Calculated properties

| formula | symmetry | theory | remark | result |
|---|---|---|---|---|
| Sc6Sn2Si | No. 189 | DFT (r2SCAN) | - | mean field temperature 1030 K; Curie Weiss temperature 1020 K; magnon bandwidth 910 meV |
| CaFeO2Cl | No. 12 | DFT (r2SCAN) | - | mean field temperature 652 K |
| Ti3CrIr2 | No. 123 | DFT (r2SCAN) | - | mean field temperature 558 K; Curie Weiss temperature 558 K; magnon bandwidth 422 meV |
| Rb2VO3 | No. 63 | r2SCAN+U | - | mean field temperature 118 K; Curie Weiss temperature 118 K |
| Fe(SeO3)F | P21/c | r2SCAN+U | - | mean field temperature 100 K; Curie Weiss temperature -153 K; magnon bandwidth 12 meV; fastest magnon speed 6.3 km/s |
| KFe2S3 | No. 63 | DFT (r2SCAN) | - | mean field temperature 1930 K; Curie Weiss temperature -1600 K; magnon bandwidth 287 meV; fastest magnon speed 97 km/s |
| VZnSn4 | No. 124 | DFT (r2SCAN) | The state that began with all its spins parallel has lost its moments, and lies 40 meV per spin above this order in r2SCAN, which is far less than parallel spins do in the model. So its spins don't follow the model, and none of these values can be relied on | mean field temperature 1070 K; Curie Weiss temperature -1020 K; magnon bandwidth 379 meV |
| LuRu3O9 | No. 11 | DFT (r2SCAN) | - | mean field temperature 627 K; Curie Weiss temperature -586 K |
| ScFeCoB2 | No. 119 | DFT (r2SCAN) | - | mean field temperature 595 K; Curie Weiss temperature 528 K |
| C5H6NO7V3 | P21 | r2SCAN+rVV10 | - | mean field temperature 189 K; Curie Weiss temperature -145 K; magnon bandwidth 99 meV; fastest magnon speed 23 km/s |
| VNiGe | No. 62 | DFT (r2SCAN) | - | mean field temperature 754 K; Curie Weiss temperature -969 K; magnon bandwidth 221 meV; slowest magnon speed 58 km/s |
| Sc3CoRu2Sn3 | No. 189 | DFT (r2SCAN) | - | mean field temperature 305 K; Curie Weiss temperature 305 K; magnon bandwidth 280 meV |